## Ag4PdY [R3m]
MACE-MPA-0 (machine-learned potential) results
volume of the unit cell (hexagonal axes, Z = 3): 351.0 Å³

## Al3Be4In5S16 [P-1]
r2SCANh results
unit cell volume: 530.3 Å³
number of formula units Z: 1
volume per atom: 18.94 Å³

## B2CoNi [Pmn2_1]
HSE06 results
volume of the conventional unit cell: 61.23 Å³
number of atoms in the cell: 8

## CuAlTe2 [I-42d]
r2SCAN results
unit cell volume: 438.2 Å³
number of formula units Z: 4
volume per atom: 27.39 Å³

## GeNb2Si5Ti [C2]
PBEsol results
volume of the unit cell (18 atoms): 260.1 Å³
volume per atom: 14.45 Å³

## AsNb2P [Pmc2_1]
HISS results
volume of the unit cell: 135.7 Å³
number of formula units Z: 2

## Hf4VS8Te2 [P3m1]
r2SCAN+rVV10 results
unit cell volume (15 atoms): 348.2 Å³

## Ba2GaO6Ta [Fm-3m]
r2SCAN results
cell volume V (40 atoms): 524.0 Å³

## Al2GaHf3Ir2Ni [Amm2]
r2SCAN results
unit cell volume (18 atoms): 294.5 Å³

## Co2Cu2Ni [R-3m]
PBEsol results
cell volume V (hexagonal axes, Z = 3): 161.4 Å³

## GaInTe2 [P4/mmm]
SCAN results
unit cell volume: 110.6 Å³
number of formula units Z: 1

## KNaSe [Pnma]
HSE06 results
volume of the unit cell: 338.9 Å³
number of atoms in the cell: 12

## rock-salt InN [Fm-3m]
r2SCAN+rVV10 results
unit cell volume (8 atoms): 100.3 Å³

## ordered Ga0.5Al0.5P [P-4m2]
GFN1-xTB (tight binding) results
unit cell volume (4 atoms): 87.66 Å³

## AlO6Ti3 [R3]
PBEsol results
cell volume (hexagonal axes): 294.8 Å³
number of atoms in the cell: 30
volume per atom: 9.828 Å³

## Cs2I6MnV [Fm-3m]
r2SCAN+U results
cell volume: 1586 Å³
number of atoms in the cell: 40

## AlGa3Pd2Pt2Zr4 [Imm2]
r2SCAN results
unit cell volume: 411.9 Å³
number of formula units Z: 2
volume per atom: 17.16 Å³

## GeMgSc [Pnma]
PBE results
conventional cell volume: 237.5 Å³
number of formula units Z: 4

## Rh2YZr [Fm-3m]
r2SCAN results
volume of the unit cell (Z = 4): 299.5 Å³
volume per atom: 18.72 Å³

## BrSbTe [Pnma]
r2SCAN+rVV10 results
volume of the unit cell: 393.1 Å³
number of formula units Z: 4
volume per atom: 32.76 Å³

## C4HfNb2Ta [Pmmm]
r2SCAN-L results
cell volume: 92.24 Å³
number of formula units Z: 1

## CuNiSnZr [F-43m]
PBE results
volume of the unit cell: 259.7 Å³
number of atoms in the cell: 16
volume per atom: 16.23 Å³

## molybdenum tetraboride [Immm]
PBE results
cell volume (10 atoms): 85.14 Å³

## BeCd3Te4 [R3m]
SevenNet-l3i5 (machine-learned potential) results
unit cell volume (hexagonal axes, 24 atoms): 791.3 Å³